Ba2TiOS3 (Immm) was studied in SevenNet-0+D3(BJ) (machine-learned potential), where its volume of the conventional unit cell equals 310.4 Å³ and its number of atoms in the cell equals 14.

NaCuBrI (P3m1) was studied in r²SCAN, where its unit cell volume (4 atoms) equals 123.7 Å³ and its volume per atom equals 30.92 Å³.

Within PET-OMAD-S (machine-learned potential), Ga4NP3 (P3m1) is found to have a unit cell volume (8 atoms) of 142.4 Å³.

Within GGA-PBEsol, Li3Sn (Fm-3m) is found to have a unit cell volume of 275.2 Å³ and a number of atoms in the cell of 16.

Within SevenNet-0 (machine-learned potential), CoCu5Pd3 (Imm2) is found to have a volume of the conventional unit cell of 234.7 Å³ and a number of atoms in the cell of 18.

Within GGA-PBE, RhSi (P21/c) is found to have a unit cell volume (8 atoms) of 107.6 Å³.

CeNi(BO3)2 (R-3) was studied in r2SCAN+U, where its volume of the conventional unit cell (hexagonal axes) equals 318.3 Å³ and its number of formula units Z equals 3.

Within r2SCAN+rVV10, Li2UGeTe4 (P2/m) is found to have a cell volume V of 222.2 Å³, a number of formula units Z of 1 and a volume per atom of 27.77 Å³.

Within r2SCAN+rVV10, K2Mg(CO3)2 (R-3m) is found to have a unit-cell volume (hexagonal axes) of 385.4 Å³, a number of formula units Z of 3 and a volume per atom of 11.68 Å³.

Within GGA-PBEsol, BAl2P2As (P3m1) is found to have a unit-cell volume (Z = 2) of 218.3 Å³.

YScGa6 (P4/mmm) was studied in GGA-PBEsol, where its volume of the unit cell equals 140.5 Å³, its number of atoms in the cell equals 8 and its volume per atom equals 17.56 Å³.

CuCrS2 (R3m) was studied in GGA-PBEsol, where its volume of the unit cell (hexagonal axes) equals 187.8 Å³ and its number of formula units Z equals 3.